With r2SCAN+U+rVV10 and HSE06, we obtain for monoclinic K2Ni(CO3)2·4H2O in P21/c, monoclinic a strongest infrared line of 2825 cm-1, a strongest infrared line's intensity of 3996 km/mol, a total infrared intensity of 26224 km/mol and a highest polar longitudinal frequency of 3446 cm-1.
Calculations on trigonal AcPdSbH in P3m1, trigonal with r²SCAN yield a plasma frequency of 3.88 eV, a rms Fermi velocity of 7.10 ×10⁵ m/s, a resistivity times mean free path of 23.8 ×10⁻¹⁶ Ω m², a lowest plasma frequency of 3.12 eV, a highest plasma frequency of 5.06 eV and a resistivity times mean free path along best axis of 14.2 ×10⁻¹⁶ Ω m².
Calculations on cubic Ba6NpO8 in Fm-3m, cubic with r2SCAN+U yield a site moments (Np) of 2.64 μB.
With r2SCAN+U, we obtain for monoclinic Ca2MnTiO6 in P21/c, monoclinic an energy of formation of -3.0 eV/atom.
Calculations on tetragonal TiTaRu2 in P4/mmm, tetragonal with r²SCAN yield a states at Fermi level with spin-orbit coupling of 0.76 per eV per atom and a cohesive energy with spin-orbit coupling of 6.70 eV/atom.
Calculations on tetragonal ScRhZn2 in I4/mmm, tetragonal with r²SCAN yield a field gradient Vzz (Sc) of 4.87 ×10²¹ V/m², a field gradient's asymmetry (Sc) of 0.00, a quadrupole coupling size (Sc) of 25.9 MHz, a highest NQR line (Sc) of 5.55 MHz, a field gradient Vzz (Rh) of -1.10 ×10²¹ V/m² and a field gradient's asymmetry (Rh) of 0.00.
Calculations on Sc4IrAu3 in P4/mmm with r²SCAN yield a mean interband ε2 from 800 to 2500 nm of 16.
With HSE06 + spin-orbit coupling, we obtain for ZnS0.3125Se0.5Te0.1875/AlAs0.75P0.1875Sb0.0625 on Ge(110) (remark: this method failed a lab check: barrier for electrons) an electron barrier from the first layer into the second of 0.108 eV.
Calculations on tetragonal Sr2Cu2MgO2Se2 in I4/mmm, tetragonal with MACE-MPA-0 (machine-learned potential) yield a lowest optical phonon at the zone centre (negative if imaginary) of 22.61 cm⁻¹.
Calculations on monoclinic AgPtTeO6 in C2/c, monoclinic with r²SCAN yield an elastic constant (C11) of 252 GPa, an elastic constant (C12) of 128 GPa, an elastic constant (C13) of 67.1 GPa, an elastic constant (C22) of 279 GPa, an elastic constant (C23) of 65.6 GPa and an elastic constant (C33) of 112 GPa.
With r²SCAN, we obtain for monoclinic CaMo2O7 in P21, monoclinic an elastic constant (C11) of 63.2 GPa, an elastic constant (C12) of 12.2 GPa, an elastic constant (C13) of 12.1 GPa, an elastic constant (C22) of 52.1 GPa, an elastic constant (C23) of -5.1 GPa and an elastic constant (C33) of 60.3 GPa.
Calculations on tetragonal ZrTi2N3 in I4/mmm, tetragonal (uniaxial [110] strain of -2.25%) with GGA-PBEsol yield a volume of 10 Å³/atom.
With r²SCAN, we obtain for Ba3MgGeN4 in Pnna (remark: without LO-TO splitting) a top optical phonon of 635 cm-1.
With r²SCAN, we obtain for tetragonal CuAuSn in I4/mmm, tetragonal a superconducting gap of 0.060 meV, a London penetration depth of 33 nm, a coherence length of 2700 nm, a Sommerfeld coefficient with phonon enhancement of 3.0 mJ/(K² mol of formula units), a states of both spins at Fermi level of 0.29 per eV per atom and a plasma energy of 7.4 eV.
With r²SCAN, we obtain for monoclinic BaP2O6(100) surface in P21/c, monoclinic (top layer O, then O and Ba) an outer atoms move out from slab middle (O) of -0.03 Å.
With r²SCAN, we obtain for triclinic LaAg2ZnF8 in P-1, triclinic a field gradient Vzz (Zn) of -7.02 ×10²¹ V/m², a field gradient's asymmetry (Zn) of 0.87, a quadrupole coupling size (Zn) of 20.7 MHz and a highest NQR line (Zn) of 5.59 MHz.
With rVV10, we obtain for monoclinic ordered Hf0.5Zr0.5S1.5Se0.5 in Cm, monoclinic an energy of formation of -1.6 eV/atom.
With r2SCAN shifted to the HSE06 gap, we obtain for SrPt4P6 in C2/c a theoretical onset above band gap of 0.31 eV, an onset of direct absorption at 10 per μm of 1.80 eV, a direct absorption at 589 nm of 21 per μm and an efficiency of an ideal solar cell 0.5 μm thick by direct absorption of 20.5 %.
With r²SCAN, we obtain for MgPdInSn in P3m1 a reflectance (450 nm) of 67 %, a reflectance (550 nm) of 70 %, a reflectance (633 nm) of 67 % and a reflectance (650 nm) of 66 %.
With vdW-DF-cx, we obtain for Bi(Mg) in cubic Ca3MgN in Pm-3m, cubic (1 out of 8) (remark: doubtful: it includes the strain energy of another functional's geometry) a substitution energy of -2.8 eV.
Calculations on tetragonal Nb4N5 in I4/m, tetragonal with OFR2 yield a density of states within about 0.4 eV of the Fermi level of 0.245 states/eV per atom.
With r²SCAN, we obtain for Li2Ti2CoIrGe2 in P-4m2 an energy above hull of 7 meV/atom, a cohesive energy of 4.67 eV/atom, a density of 8.10 g/cm³ and a formation energy with spin-orbit coupling of -0.646 eV/atom.
With r²SCAN, we obtain for orthorhombic Y2ScRhGa3Sn2 in Amm2, orthorhombic a wavelength (dip in reflectance) of 440 nm and a reflectance (dip in reflectance) of 50 %.
Calculations on Rh2Se3 in R-3m with r2SCAN+rVV10 yield a density of 7.87 g/cm³, an energy above competing phases of 132 meV/atom, a cohesive energy of 4.34 eV/atom and a states at Fermi level of 0.47 per eV per atom.
Calculations on the (010) surface of La4N3F in Cmmm with r²SCAN (remark: on the LaN side of (010), next to La) yield a barrier to splitting gaseous H2 in r2SCAN of 0.031 eV and a transition-state energy for splitting H2 in r2SCAN of 0.03 eV.
With r2SCAN + spin-orbit coupling, we obtain for electrons in monoclinic CsTa(PO4)2 in C2/m, monoclinic a Seebeck coefficient at 900 K (doping 1e+18 per cm³) of -727 μV/K, a Seebeck coefficient at 900 K (doping 1e+19 per cm³) of -529 μV/K, a Seebeck coefficient at 900 K (doping 1e+20 per cm³) of -332 μV/K and a Seebeck coefficient at 900 K (doping 1e+21 per cm³) of -150 μV/K.
With r2SCAN+rVV10, we obtain for Sn substituting for Ge (site 1 of 2) in γ-GeSe in P63mc (1 in 16) a substitution energy of -0.2 eV.
With r²SCAN, we obtain for orthorhombic Y3CBi in Cmmm, orthorhombic a wavelength (dip in reflectance) of 520 nm and a reflectance (dip in reflectance) of 37 %.
With r²SCAN, we obtain for CaLa3Al2 in Pmc21 a volume of 31 Å³/atom.
With PBE0, we obtain for the (F(O) + Nb(Hf)) complex in monoclinic HfO2 in P21/c, monoclinic a transition level above valence band (+2/+1) of 3.77 eV and a transition level above valence band (+1/0) of 4.48 eV.
With GGA-PBEsol, we obtain for monoclinic TiNb4N5 in C2/m, monoclinic (at a pressure of 6 GPa) a volume of 10 Å³/atom.
With r²SCAN, we obtain for trigonal ordered Ba0.5Ca0.5AgP in P-3m1, trigonal (temp. 300 K) a frequency below which heat is carried in 100 nm grains (50%) of 67 cm-1 and a frequency below which heat is carried in 100 nm grains (90%) of 141 cm-1.